MACE-MPA-0 (machine-learned potential) predicts that PbSn₃Te₃Se (space group Amm2) (remark: doubtful: the cell and its end members may not have kept one structure) has a ΔH_mix relative to PbSn₃Te₄ (Cmmm) and PbSn₃Se₄ (Cmmm) of 6.325 meV atom⁻¹.